* InBaI3 in No. 14: an estimate of Ce³⁺'s light (r2SCAN+U ΔSCF and a learned potential's force constants) Ce(III) luminescence Stokes shift (est.) 0.15 eV, estimated bandwidth of each component of the Ce³⁺ emission doublet at 300 K 149 meV